DFT results

Q: What does PET-MAD-S 1.6 (machine-learned potential) give for Zn2SnPCl3 (space group #123)?
A: The unit-cell volume is 153.5 Å³, the number of formula units Z is 1 and the volume per atom is 21.92 Å³.

Task: estimate the GGA-PBEsol result for praseodymium terbium tantalum nitride (Pr2TbTaN4) (space group #15).
Answer: unit-cell volume (32 atoms) 456.3 Å³ and volume per atom 14.26 Å³

Task: estimate the HSEsol result for cesium rubidium bromide (Cs3RbBr4) (space group #166).
Answer: unit-cell volume (hexagonal axes, 24 atoms) 896.4 Å³ and volume per atom 37.35 Å³

Task: estimate the r²SCAN result for potassium platinum oxide (K2Pt3O8) (space group #12).
Answer: unit-cell volume (Z = 2) 395.2 Å³

Task: estimate the GGA-PBEsol result for In3GaSbAs3 (space group #25).
Answer: unit-cell volume 226.7 Å³, number of formula units Z 1 and volume per atom 28.34 Å³

Task: estimate the rev-vdW-DF2 result for TeOI2 (space group #59).
Answer: unit-cell volume 260.4 Å³ and number of atoms in the cell 8

Task: estimate the r²SCAN result for Au4Ag3 intermetallic (space group #139).
Answer: unit-cell volume (Z = 2) 243.8 Å³ and volume per atom 17.42 Å³

Task: estimate the PET-MAD-S 1.6 (machine-learned potential) result for niobium hafnium carbide (Nb2HfC3) (space group #71).
Answer: unit-cell volume (Z = 2) 138.7 Å³

Q: What does PET-OMat-S (machine-learned potential) give for TaAlCo3Cu intermetallic (space group #160)?
A: The unit-cell volume (hexagonal axes) is 224.1 Å³, the number of formula units Z is 3 and the volume per atom is 12.45 Å³.

Q: What does HSE give for HgZn3STe3 (space group #156)?
A: The unit-cell volume is 225.5 Å³, the number of formula units Z is 1 and the volume per atom is 28.19 Å³.

Task: estimate the MACE-MPA-0 (machine-learned potential) result for vanadium titanium silicide (VTiSi2) (space group #47).
Answer: unit-cell volume (4 atoms) 54.41 Å³ and volume per atom 13.60 Å³

Q: What does r²SCAN give for TlCu6Pd25S14 (space group Pm)?
A: The unit-cell volume (46 atoms) is 721.3 Å³.